Calculated properties

## monoclinic MgPt3B [C2, #5]
r2SCAN results
L*: 78
a*: 2
CIE b*: 3
CIELAB chroma: 3